DFT-r2SCAN gives Ba3YPtRuO9 (space group C2/m) a net magnetization of 0.0 μB/atom.
DFT-r2SCAN predicts that Sc4PdZn3 (space group Im-3m) has a net magnetization of 0.0 μB/atom.